Calculated properties

r2SCAN+rVV10 with HSE06 band edges gives a LiF (100) [Fm-3m]/Si3N4 (10-10) [P6_3/m] junction an Ev(LiF) - Ev(Si3N4) of -4.95 eV and an Ec(LiF) - Ec(Si3N4) of 1.11 eV. r2SCAN+rVV10 with HSE06 band edges gives a CaMg2Bi2 (0001) [P-3m1]/K2Se (111) [Fm-3m] junction an Ev(CaMg2Bi2) - Ev(K2Se) of 2.25 eV. r2SCAN+rVV10 with HSE06 band edges predicts that I41/amd TiO2(112) on F-43m ZnSe(110) has an Ev(TiO2) - Ev(ZnSe) of -2.73 eV and an Ec(TiO2) - Ec(ZnSe) of -1.47 eV. r2SCAN+rVV10 with HSE06 band edges gives a NdGaO3 (001) [Pnma]/LaGaO3 (100) [Pnma] junction (remark: 4f levels left out) an Ev(NdGaO3) - Ev(LaGaO3) of 0.0622 eV and an Ec(NdGaO3) - Ec(LaGaO3) of 0.233 eV. r2SCAN+rVV10 with HSE06 band edges predicts that a SnS2 (0001) [P-3m1]/Si3N4 (0001) [P6_3/m] junction has an Ev(SnS2) - Ev(Si3N4) of -1.28 eV and an Ec(SnS2) - Ec(Si3N4) of -4.79 eV. r2SCAN+rVV10 with HSE06 band edges predicts that an InS (101) [Pnnm]/LiRhO2 (0001) [R-3m] junction has an Ev(InS) - Ev(LiRhO2) of 0.542 eV and an Ec(InS) - Ec(LiRhO2) of -0.953 eV. r2SCAN+rVV10 with HSE06 band edges predicts that a SrCu2O2 (100) [I4_1/amd]/MoS2 (0001) [R3m] junction has an Ev(SrCu2O2) - Ev(MoS2) of 0.22 eV and an Ec(SrCu2O2) - Ec(MoS2) of 1.90 eV. r2SCAN+rVV10 with HSE06 band edges predicts that Fm-3m NaCl(100) on R-3m NaTmS2(10-14) (remark: 4f levels left out) has an Ev(NaCl) - Ev(NaTmS2) of -2.60 eV and an Ec(NaCl) - Ec(NaTmS2) of 0.91 eV. r2SCAN+rVV10 gives an InGaAs2 (112) [P-4m2] [zincblende (110)]/CdGeAs2 (110) [I-42d] junction, fit 3 (remark: not checked against measurements) an Ev(InGaAs2) - Ev(CdGeAs2) of 0.03 eV and an Ec(InGaAs2) - Ec(CdGeAs2) of 0.15 eV. r2SCAN+rVV10 with HSE06 band edges predicts that a RbTmS2 (10-11) [R-3m]/PrN (100) [Fm-3m] junction, fit 2 (remark: 4f levels left out) has an Ev(RbTmS2) - Ev(PrN) of -2.32 eV and an Ec(RbTmS2) - Ec(PrN) of 0.445 eV. HSE06 gives an InGaP2 (001) [P-4m2] [zincblende (100)]/ZnSnP2 (100) [I-42d] junction, fit 2 (remark: not checked against measurements) an Ev(InGaP2) - Ev(ZnSnP2) of -0.06 eV and an Ec(InGaP2) - Ec(ZnSnP2) of 0.01 eV. r2SCAN+rVV10 with HSE06 band edges gives P-3m1 CaMg2As2(10-11) on Cmcm InPO4(010) an Ev(CaMg2As2) - Ev(InPO4) of 3.55 eV and an Ec(CaMg2As2) - Ec(InPO4) of 0.87 eV. r2SCAN+rVV10 with HSE06 band edges predicts that a SnTe (100) [Fm-3m]/BaSnO3 (100) [Pm-3m] junction has an Ev(SnTe) - Ev(BaSnO3) of 3.37 eV and an Ec(SnTe) - Ec(BaSnO3) of 1.04 eV. r2SCAN+rVV10 with HSE06 band edges predicts that Pnnm RuAs2(001) on I-42d CuGaSe2(101) has an Ev(RuAs2) - Ev(CuGaSe2) of 0.318 eV and an Ec(RuAs2) - Ec(CuGaSe2) of -0.0481 eV. r2SCAN+rVV10 with HSE06 band edges predicts that a MgSiN2 (100) [Pna2_1]/SrAu2O4 (100) [I4_1/a] junction has an Ev(MgSiN2) - Ev(SrAu2O4) of 1.25 eV and an Ec(MgSiN2) - Ec(SrAu2O4) of 3.71 eV. r2SCAN+rVV10 with HSE06 band edges predicts that a Si (110) [Fd-3m]/Ge (110) [Fd-3m] junction, fit 3 has an Ev(Si) - Ev(Ge) of -0.96 eV. Measurements on the interface of Si with Ge find a valence band offset of 0.2 eV (Ge's edge is the higher, (111) face, thin Ge overlayer on (111) Si, varies with sample preparation, probably not pseudomorphic, photoemission spectroscopy). r2SCAN+rVV10 with HSE06 band edges predicts that a Bi2Se3 (0001) [R-3m]/GaAs (111)B [F-43m] junction has an Ev(Bi2Se3) - Ev(GaAs) of -1.28 eV. r2SCAN+rVV10 with HSE06 band edges predicts that I-42m Zr3GeO8(001) on Fm-3m MnS(100) has an Ev(Zr3GeO8) - Ev(MnS) of -3.12 eV and an Ec(Zr3GeO8) - Ec(MnS) of -0.23 eV. r2SCAN+rVV10 with HSE06 band edges gives a BaPbO3 (110) [Imma]/InGaN2 (100) [Pmc2_1] [wurtzite (11-20)] junction an Ev(BaPbO3) - Ev(InGaN2) of -0.42 eV and an Ec(BaPbO3) - Ec(InGaN2) of -1.50 eV. r2SCAN+rVV10 predicts that an InGaSb2 (100) [P-4m2] [zincblende (110)]/CdZnTe2 (112) [P-4m2] [zincblende (110)] junction, fit 4 (remark: not checked against measurements) has an Ev(InGaSb2) - Ev(CdZnTe2) of 0.67 eV and an Ec(InGaSb2) - Ec(CdZnTe2) of -0.59 eV. r2SCAN+rVV10 with HSE06 band edges predicts that a BaZrO3 (100) [Pm-3m]/Ba2SnO4 (001) [I4/mmm] junction has an Ev(BaZrO3) - Ev(Ba2SnO4) of 0.127 eV and an Ec(BaZrO3) - Ec(Ba2SnO4) of 0.384 eV. r2SCAN+rVV10 with HSE06 band edges predicts that an YCuS2 (100) [Pnma]/InP (110) [F-43m] junction has an Ev(YCuS2) - Ev(InP) of -0.85 eV and an Ec(YCuS2) - Ec(InP) of 0.42 eV. r2SCAN+rVV10 with HSE06 band edges gives a BaTiO3 (11-20) [R3m]/ZnGeAs2 (110) [I-42d] junction an Ev(BaTiO3) - Ev(ZnGeAs2) of -3.70 eV and an Ec(BaTiO3) - Ec(ZnGeAs2) of -1.05 eV. r2SCAN+rVV10 with HSE06 band edges predicts that Fd-3m C(110) on R-3 Ba2BiSbO6(10-14) has an Ev(C) - Ev(Ba2BiSbO6) of -0.05 eV and an Ec(C) - Ec(Ba2BiSbO6) of 2.55 eV.